Simulation summary

| Formula | Space group | Functional | Calculated energy gap for one spin direction [eV] |
|---|---|---|---|
| Rb2Ce3O6 | #12 | HSE06 | 5.47 |
| Al2SbO6 | #136 | HSE06 | 5.38 |
| Bi5Ga2O12 | C2/m | HSE06 | 1.93 |
| CePu2Br6 | C2/m | HSE06 | 4.87 |
| Ag2PbIrBr8 | #10 | HSE06 | 2.50 |
| KNa4Cu3F12 | #204 | HSE06 | 5.74 |
| CaLaFe2O6 | #31 | HSE06 | 2.88 |
| Li3Mn2ScSe6 | #12 | HSE06 | 2.36 |
| PuCm2O6 | #164 | HSE06 | 4.66 |
| Li3CeU3Se8 | R-3m | HSE06 | 2.72 |
| MnAlCr2Se6 | #146 | HSE06 | 2.14 |
| Rb6NbP4 | #186 | HSE06 | 1.66 |
| LiBa5Nb4O15 | #166 | HSE06 | 4.04 |
| Cs4PaNp3S12 | Im-3m | HSE06 | 2.57 |
| K3Ba2F8 | Cmmm | HSE06 | 8.82 |
| Na6CrH8 | Fm-3m | HSE06 | 4.80 |
| K3NaCd2F9 | #164 | HSE06 | 6.74 |
| C2H12FeN10O6 | #2 | HSE06 | 2.98 |
| Gd3Am2O10 | #12 | HSE06 | 4.87 |
| BaSrRuO4 | I4mm | HSE06 | 1.28 |
| rhombohedral perovskite LaNiO3 | - | HSE06 | 3.72 |
| Ag6HgF12 | #148 | HSE06 | 3.76 |
| Ba3ZnFe2O9 | P-3m1 | HSE06 | 2.46 |
| Rb3PaNp2Te6 | #12 | HSE06 | 2.46 |
| trigonal Cr5S6 | - | HSE06 | 1.05 |
| Ag2PO4 | #70 | HSE06 | 3.67 |
| CdSc3(BO3)4 | #155 | HSE06 | 5.60 |
| Cu5F8 | #12 | HSE06 | 4.05 |
| Rb2IrNb3O12 | R-3m | HSE06 | 1.90 |
| Al5O8 | P63mc | HSE06 | 7.56 |
| Ca2Ag3F8 | C2/m | HSE06 | 4.35 |
| CaEuCu2As2 | #164 | HSE06 | 0.53 |